DFT results

DFT-r2SCAN gives Pt2P (space group Fm-3m) a conventional cell volume of 187.3 Å³, a number of formula units Z of 4 and a volume per atom of 15.61 Å³. DFT-HSE06 predicts that iron monosilicide (FeSi) (space group Pm-3m, #221) has a conventional cell volume of 19.92 Å³ and a number of atoms in the cell of 2. AM05 predicts that Hf3TaO (space group Pm-3m, #221) has a conventional cell volume of 84.52 Å³ and a number of formula units Z of 1. DFT-r2SCAN predicts that SmNiB4 (space group I4/mmm) has a conventional cell volume of 494.4 Å³ and a number of atoms in the cell of 48.